Computed values

Crystal & Space group & Theory & Re(ε) at 633 nm & Imaginary part of the dielectric function at 633 nm \\
\hline
BiCuHf & I4/mmm, tetragonal & r2SCAN+rVV10 & -4.8 & 22 \\
SnZn$_{2}$Pd$_{4}$Ti & P4/mmm, tetragonal & r2SCAN & -3.7 & 25 \\
Bi$_{2}$ZnPd$_{7}$As$_{2}$ & C2/m, monoclinic & r2SCAN & -14 & 21 \\
RuZr$_{3}$ & P4/mmm, tetragonal & r2SCAN & 3.3 & 24 \\